Calculated properties

Hartree-Fock predicts that Na4Y2ScInS8 [C2/m] (+1% biaxial strain in the (100) plane) has a median of the optical transition energies of 13.75 eV. HSE06 gives monoclinic Cu2RbSc3O6 [C2/m] a median of the optical transition energies of 8.965 eV. TM predicts that beta-BeO has a median of the optical transition energies of 13.91 eV. TM predicts that epsilon-Bi2O3 [Pccn] has a median of the optical transition energies of 5.756 eV. r²SCAN gives orthorhombic CuAsN2 [Fdd2] (I-42d ordering) a median of the optical transition energies of 3.787 eV. PBEsol gives Ag3P11 [Cm] (+2% biaxial strain in the (100) plane, other dimensions held) a median of the optical transition energies of 3.533 eV, an energy relative to the unstrained structure of 6.603 meV atom⁻¹ and an average in-plane stress (tensile positive) of 2.635 GPa.